crystal, space group, functional, product of the electron mobility and the 3/2 power of the relative DOS effective mass [cm²/(V s)], electron mobility along [001] (tetragonal) or [0001] (trigonal or hexagonal) [cm²/(V s)]
CdZnSeS, R3m, "PBEsol, with HSE06's band energies", 36, 590